Compound, Space group, Functional, Remark, Piezoelectric stress constant (e11) [C m⁻²], Piezoelectric stress constant (e12) [C m⁻²], Piezoelectric stress constant (e13) [C m⁻²], Piezoelectric stress constant (e15) [C m⁻²], Piezoelectric stress constant (e24) [C m⁻²], Piezoelectric stress constant (e26) [C m⁻²]
Al9Si2O16(BO3), #8, r²SCAN, signs depend on the cell's orientation, -0.53, 0.19, -0.12, -0.25, -0.06, -0.02